- Ga₃B₁₇N₁₈ (No. 38): HSE total magnetic moment per formula unit 0.00 μB
- RbCuAu₂ intermetallic (No. 191): r2SCAN+rVV10 magnetic moment 0.00 μB per formula unit
- Hf₂RuAl₃ intermetallic (No. 194): GGA-PBEsol net moment per formula unit 0.00 μB
- Rb2ZnTe2 (Ibam): r²SCAN total spin moment per formula unit 0.00 μB
- Zn₆As₃Br₂Cl (No. 55): r2SCAN+rVV10 magnetic moment 0.00 μB per formula unit
- Li₃AsO₄ (No. 31): r²SCAN net magnetic moment 0.00 μB per formula unit
- calcium bismuth oxide Ca₂Bi₂O₅ (No. 2): r²SCAN magnetic moment per formula unit 0.00 μB
- Co₂AgGa₂ intermetallic (No. 164): PBEsol+SOC net moment 0.26 μB/formula unit
- SnGeTe2 (R-3m): HSE06+D3 total spin moment 0.00 μB/formula unit
- GeSb₂Te₄ (No. 160): r2SCAN+rVV10 total magnetic moment 0.00 μB/formula unit
- sodium bismuth oxide Na₃BiO₃ (No. 217): r²SCAN net magnetic moment 0.00 μB per formula unit
- rubidium potassium copper fluoride RbKCu₂F₆ (No. 97): r²SCAN total magnetic moment 0.00 μB/formula unit
- Sr2MnSi2O7 (P-421m): r2SCAN+U net magnetisation per formula unit 0.00 μ_B
- K2NpSbTe4 (P2/m): r2SCAN+rVV10 M_tot 0.00 μB per formula unit
- TiMnRuRh intermetallic (No. 216): r²SCAN magnetic moment 0.00 μB per formula unit
- strontium palladium antimonide SrPd₄Sb₂ (No. 140): r2SCAN+rVV10 magnetic moment per formula unit 0.00 μB
- CaVMnP2 (I-4m2): r2SCAN+SOC (remark: doubtful) magnetic moment 1.79 μB per formula unit
- lanthanum iron aluminum oxide La₂FeAlO₆ (No. 123): GGA-PBE (remark: doubtful; another spin order may be lower) magnetic moment 2.46 μB/formula unit
- Eu₄O₃Br₂ (No. 164): GGA-PBE magnetic moment 28.00 μB/formula unit
- Sc₃N₂S (No. 164): r²SCAN total magnetic moment per formula unit 0.00 μB
- RuNi3Cu4 (Cmm2): BEEF-vdW (remark: another spin order may be lower) magnetic moment 1.72 μB/formula unit
- LaNiGe3 (I4mm): DFT-LDA total spin moment per formula unit 0.00 μB
- NaCa2VF8 (Cmmm): r2SCAN+U net moment 2.00 μB/formula unit
- Pb₂HgO₂F₂ (No. 12): rev-vdW-DF2 magnetic moment 0.00 μB/formula unit